Sn2BaS5 in Pccn
functional: r2SCAN+rVV10
ΔEf: -1.0 eV atom⁻¹

Zn2NiCe in Cmcm
functional: DFT-r2SCAN
ΔEf: -0.4 eV atom⁻¹

Mo8O23 in P2/c
functional: r2SCAN+U
ΔEf: -1.9 eV atom⁻¹
expt.: formation enthalpy -5823.8 kJ/mol (298 K)

PuSrCl6 in R-3
functional: r2SCAN+rVV10
ΔEf: -2.4 eV atom⁻¹